We ran r2SCAN on SrMgCoGa2 (space group P4/mmm) (opposite spins on successive (110) layers) (remark: doubtful: it includes the strain energy of another functional's geometry) and found that its energy difference ΔE relative to the calculation started from ferromagnetic (FM) order is 106.6 meV per Co atom.